- BaScSe$_{2}$F in P4/mmm, holes: r2SCAN+SOC Seebeck coefficient at 300 K (doping 1e+18 per cm³) 420 μV/K, Seebeck coefficient at 300 K (doping 1e+19 per cm³) 229 μV/K, Seebeck coefficient at 300 K (doping 1e+20 per cm³) 83 μV/K, Seebeck coefficient at 300 K (doping 1e+21 per cm³) 46 μV/K
- ThNiSn in F$\bar{4}$3m, holes: HSE06+SOC Seebeck coefficient at 300 K (doping 1e+18 per cm³) 291 μV/K, Seebeck coefficient at 300 K (doping 1e+19 per cm³) 219 μV/K, Seebeck coefficient at 300 K (doping 1e+20 per cm³) 80 μV/K, Seebeck coefficient at 300 K (doping 1e+21 per cm³) 45 μV/K
- NaCdAs in Pnma, holes: HSE06+SOC Seebeck coefficient at 300 K (doping 1e+18 per cm³) 372 μV/K, Seebeck coefficient at 300 K (doping 1e+19 per cm³) 245 μV/K, Seebeck coefficient at 300 K (doping 1e+20 per cm³) 117 μV/K, Seebeck coefficient at 300 K (doping 1e+21 per cm³) 40 μV/K
- C$_{16}$H$_{11}$Cl$_{4}$CsO$_{6}$ in P$\bar{1}$, electron carriers: r2SCAN+SOC Seebeck coefficient at 300 K (doping 1e+18 per cm³) -651 μV/K, Seebeck coefficient at 300 K (doping 1e+19 per cm³) -453 μV/K, Seebeck coefficient at 300 K (doping 1e+20 per cm³) -258 μV/K, Seebeck coefficient at 300 K (doping 1e+21 per cm³) -92 μV/K
- LaIrGe$_{3}$ in I4mm, electron carriers: r2SCAN+SOC (remark: The undoped crystal's own electrons and holes change the coefficient by 10 μV/K or more up to 10²¹ per cm³ at 300 K, up to 10²¹ at 600 K and up to 10²¹ at 900 K, and the second set's often at heavier doping and lower temperature too. Those values, of which some even have their sign reversed, hang on the overlap, and on giving electrons and holes the same relaxation time. HSE06 gives these bands no gap) Seebeck coefficient at 300 K (doping 1e+18 per cm³) 2 μV/K, Seebeck coefficient at 300 K (doping 1e+19 per cm³) 2 μV/K, Seebeck coefficient at 300 K (doping 1e+20 per cm³) 2 μV/K, Seebeck coefficient at 300 K (doping 1e+21 per cm³) 2 μV/K
- CaB$_{4}$O$_{6}$F$_{2}$ in P$\bar{1}$, holes: HSE06+SOC (remark: The holes are so heavy that they may hop rather than move in bands, which the calculation assumes) Seebeck coefficient at 300 K (doping 1e+18 per cm³) 806 μV/K, Seebeck coefficient at 300 K (doping 1e+19 per cm³) 607 μV/K, Seebeck coefficient at 300 K (doping 1e+20 per cm³) 408 μV/K, Seebeck coefficient at 300 K (doping 1e+21 per cm³) 207 μV/K
- C$_{10}$H$_{14}$CuIS$_{2}$ in C2/m, holes: HSE06+SOC (remark: The holes are so heavy that they may hop rather than move in bands, which the calculation assumes) Seebeck coefficient at 300 K (doping 1e+18 per cm³) 702 μV/K, Seebeck coefficient at 300 K (doping 1e+19 per cm³) 503 μV/K, Seebeck coefficient at 300 K (doping 1e+20 per cm³) 303 μV/K, Seebeck coefficient at 300 K (doping 1e+21 per cm³) 84 μV/K
- GaGeSb in P-3m1, holes: r2SCAN+SOC (remark: The undoped crystal's own electrons and holes change the coefficient by 10 μV/K or more up to 10²⁰ per cm³ at 300 K, up to 10²⁰ at 600 K and up to 10²⁰ at 900 K, and the second set's often at heavier doping and lower temperature too. Those values hang on the overlap, and on giving electrons and holes the same relaxation time. r2SCAN can close a real gap) Seebeck coefficient at 300 K (doping 1e+20 per cm³) 21 μV/K, Seebeck coefficient at 300 K (doping 1e+21 per cm³) 26 μV/K